Calculated properties

At the r2SCAN+rVV10 level, the (001) facet of Cs$_3$AsSe$_4$ [Pnma, No. 62] (top layer Cs, then Se, 2 Se, As and 2 Cs) shows a computed E$_{gap}$ at the surface of 1.25 eV. According to HSE06+BSE, GaAl3N4 [C2/m] (-1% biaxial strain in the (001) plane) has an index of refraction at 589 nm (excitons included) of 2.390. At the r²SCAN level, Mg$_4$Se$_3$S [Pmn2$_1$, No. 31] shows a n$_a$ of 2.024, a refractive index for light polarized along the b axis of 2.023 and a n (E ∥ c) of 2.048. At the r2SCAN+rVV10 level, Sr$_2$Ge$_3$O$_8$ [P$\bar{1}$, No. 2] shows a volumetric mass density of 5.22 g/cc and a crystal binding energy relative to isolated atoms of 5.39 eV/atom. According to r2SCAN shifted to the HSE06 gap, ScTiTaO$_6$ [P4$_2$nm, No. 102] has a threshold energy for direct absorption of 1 per micrometer of 4.41 eV, a computed absorption onset energy minus bandgap of 0.48 eV, a threshold energy for direct absorption of 10 per micrometer of 4.52 eV, a direct-transition absorption coefficient α(589 nm) of 0.00 per μm and a theoretical maximum power conversion efficiency of a 0.5 μm thick solar cell from direct absorption of 0.0 %. According to r²SCAN, Ba$_9$SrCa$_2$ [P4/mmm, No. 123] has a √⟨v_F²⟩ of 2.96 ×10⁵ m/s and a largest principal plasma frequency of 1.87 eV. At the r²SCAN level, Sc$_{24}$Hf$_8$N$_{32}$Br [Cm, No. 8] (ISPIN = 1) shows a computed energy gap of 0.00 eV. According to r2SCAN with HSE06 band edges, YIr2 on GaN(000-1) (remark: this method failed its lab check) has a Φ$_{Bn}$ of 0.20 eV and a Φ$_{Bp}$ of 2.95 eV. According to PBEsol, Si$_3$GeC$_2$ [Cmc2$_1$, No. 36] (+1% strain along [100], no Poisson relaxation) has an average electron effective mass of 0.30 m₀. According to r2SCAN + spin-orbit coupling, Na2CrTi2S6 [C2/m] has a Cr orbital magnetic moment (spin quantization axis along [1 0 −0.97]) of -0.020 Bohr magnetons, a Ti orbital magnetic moment (spin quantization axis along [1 0 −0.97]) of -0.005 Bohr magnetons, a μ$_{orb}$ of Cr (spins ∥ b) of -0.017 Bohr magnetons and a μ$_{orb}$ of Ti (spins ∥ b) of -0.008 Bohr magnetons. According to r²SCAN, RuOsSb$_4$ [P2/m, No. 10] has a distance to the convex hull of 0.0 meV/atom, a crystal binding energy relative to isolated atoms of 4.27 eV/atom, a volumetric mass density of 9.97 g/cc and an E$_{form}$ (SOC) of -0.167 eV/atom. At the r²SCAN level, CaAg9Bi2 [R-3m] shows an optical reflectivity R at 450 nm of 52 %, an optical reflectivity R at 550 nm of 69 %, an optical reflectivity R at 633 nm of 74 % and an optical reflectivity R at 650 nm of 75 %. At the r²SCAN level, Bi$_3$AsTe$_6$ [R3m, No. 160] shows a shear modulus of 14 GPa and an E-modulus of 34 GPa. At the r2SCAN+rVV10 shifted to the HSE06 gap level, C$_{14}$H$_6$CrO$_6$S [P$\bar{1}$, No. 2] shows a computed absorption onset energy minus bandgap of 0.01 eV, a threshold energy for direct absorption of 10 per micrometer of 2.28 eV, a direct-transition absorption coefficient α(589 nm) of 0.00 per μm and a theoretical maximum power conversion efficiency of a 0.5 μm thick solar cell from direct absorption of 13.6 %. At the r2SCAN+rVV10 level, Cs2ThBr4Cl2 [C2/m] shows a formation energy from the elements of -2.24 eV/atom. At the RS-DDH level, cotunnite hafnia [Pnma, No. 62] shows a computed energy gap of 5.15 eV. Measurements on HfO2 (amorphous) find a band gap of 5.7 eV (electron energy loss spectroscopy). At the r2SCAN+rVV10 level, Sr$_3$Ag$_2$O$_4$Br$_2$ [I4/mmm, No. 139] shows a volume of 18.2 Å3/atom. At the r²SCAN level, Y10RuAl3 [P63/mmc] shows an electric field gradient V$_{zz}$ at Ru of 10.9 ×10²¹ V/m², an asymmetry parameter of the electric field gradient at Ru of 0.00, a Ru quadrupolar coupling constant C$_Q$ (absolute value) of 121 MHz, a maximum ruthenium nuclear quadrupole resonance (NQR) frequency of 36.2 MHz, an electric field gradient V$_{zz}$ at Al of -1.43 ×10²¹ V/m² and an asymmetry parameter of the electric field gradient at Al of 0.73. According to r²SCAN, SrCa$_2$Zn$_2$Ga$_7$ [R$\bar{3}$m, No. 166] has a polycrystalline shear wave velocity of 2.532 km s⁻¹ and a Debye characteristic temperature from elastic data of 309.4 K. According to r2SCAN+rVV10, AgCu2SbO4 [Pm] has a magnetization M of 0.00 μ_B/atom. At the r²SCAN level, Sc$_6$NiIn$_2$ [P$\bar{6}$2m, No. 189] shows an optical reflectivity R at 450 nm of 42 %, an optical reflectivity R at 550 nm of 44 %, an optical reflectivity R at 633 nm of 49 % and an optical reflectivity R at 650 nm of 50 %. At the r²SCAN level, ScCoRu [Imma, No. 74] shows a max. atomic-sphere spin moment m$_s$ of 1.58 Bohr magnetons, a mean spin-splitting energy over the uppermost 1 eV of the occupied bands of 0.246 eV, a mean spin splitting ⟨ΔE$_s$⟩ of the empty bands (lowest 1 eV) of 0.16 eV, a maximal spin polarization P of the charge current of 82 % and an E(best non-AM order) − E(best AM order) of 3.6 meV per magnetic atom. At the r²SCAN level, lanthanum zirconate pyrochlore shows a c$_{33}$ of 282 GPa, a c$_{44}$ of 93.1 GPa and a c$_{66}$ of 93.1 GPa. At the r²SCAN level, post-perovskite CaPtO$_3$ (600 K) shows a lattice thermal conductivity along the a axis within a single 100 nm grain of 17 W/(m K), an intragrain lattice thermal conductivity along b for a grain size of 100 nm of 3.4 W/(m K) and a lattice thermal conductivity along the c axis within a single 100 nm grain of 7.4 W/(m K). At the r2SCAN+U+rVV10 level, RbCoSbCl6 [P312] shows a formation energy from the elements of -1.27 eV/atom. At the HSE06 + spin-orbit coupling level, electrons in MgHfN2 [Pnma] shows a thermoelectric power at 900 K and a carrier density of 1e+18 cm⁻³ of -622 μV/K, a thermoelectric power at 900 K and a carrier density of 1e+19 cm⁻³ of -424 μV/K, a thermoelectric power at 900 K and a carrier density of 1e+20 cm⁻³ of -232 μV/K and a thermoelectric power at 900 K and a carrier density of 1e+21 cm⁻³ of -83 μV/K. According to v2-sregTM, Y$_3$Ru$_2$In [P4/mmm, No. 123] (+2% axial strain in the [100] direction) has a density of states N(E) averaged over approximately E$_F$ ± 0.2 eV of 0.535 states/eV per atom. According to r2SCAN shifted to the HSE06 gap, Rb$_4$RuH$_6$ [R$\bar{3}$c, No. 167] has a computed absorption onset energy minus bandgap of 0.68 eV, a threshold energy for direct absorption of 10 per micrometer of 4.25 eV, a direct-transition absorption coefficient α(589 nm) of 0.35 per μm and a theoretical maximum power conversion efficiency of a 0.5 μm thick solar cell from direct absorption of 12.4 %. At the r2SCAN+rVV10 level, Tl$_3$Bi$_2$ScTe$_6$ [C2/m, No. 12] shows a splitting of the top two valence bands of 0.81 eV. At the Boltzmann equation in r2SCAN level, potassium barium phosphate (KBaPO$_4$) [Pnma, No. 62] shows a proportion of κ$_L$ due to wave-like phonon tunnelling at 300 K (Boltzmann equation, r2SCAN) of 25.00 %, a max-to-min anisotropy ratio of the phonon thermal conductivity at 300 K from r²SCAN BTE calculations of 1.15, a lattice contribution to the thermal conductivity along the least conducting axis at 300 K, calculated by solving the BTE with the r²SCAN functional of 1.08 W/(m K), an average relative linewidth ⟨Γ/ω⟩ at 300 K from the r2SCAN phonon Boltzmann equation of 3.90 % and a κ$_l$,avg at T = 300 K (r²SCAN) of 1.18 W/(m K). At the HSE06 with r2SCAN's spin-orbit shift level, phosphorene on In2Se3-tet shows a computed band gap of In$_2$Se$_3$-tet of 1.504 eV and a computed band gap of phosphorene of 1.554 eV. At the r2SCAN+U level, Eu$_2$VO$_4$ [C2/m, No. 12] shows a formation energy from the elements of -3.10 eV/atom.